Computed values

- triclinic Ga₆CuSb₇Te₈Cl₂₄ [P1̄]: r2SCAN+rVV10 energy above hull 0.0 meV/atom, cohesive energy 2.99 eV/atom, density 3.86 g/cm³, formation energy with spin-orbit coupling -0.951 eV/atom